[HSE06] Cd₀.₁₀₇Mg₀.₈₉₃SiAs₂ [I-42d, No. 122], random mixed crystal: computed band gap in the presence of spin-orbit coupling = 1.76 eV
[TM] Ba₂CrWNi₂As₄ [C222, No. 21], 1/1 superlattice: computed Eg = 0.00 eV
[r2SCAN+SOC] Y₃Ag₃SnS₈ [R-3m, No. 166], electrons as charge carriers (remark: The undoped crystal's own electrons and holes change the coefficient by 10 μV/K or more up to 10¹⁹ per cm³ at 600 K and up to 10¹⁹ at 900 K, and the second set's often at heavier doping and lower temperature too. Those values hang on the gap, and on giving electrons and holes the same relaxation time. r2SCAN usually makes a gap too narrow. HSE06 gives these bands a gap of 1.05 eV): maximum S²σ/τ at room temperature = 5.8 ×10¹⁰ W/(m K² s), maximum S²σ/τ at 600 K = 15 ×10¹⁰ W/(m K² s), maximum S²σ/τ at 900 K = 23 ×10¹⁰ W/(m K² s)
[r2SCAN with HSE06 band edges] strontium yttrium oxide [Cmcm, No. 63], Sr-site vacancy (V_Sr), under the most favorable growth conditions for the defect (remark: further charges may be stable): defect formation energy at mid-gap = 1.52 eV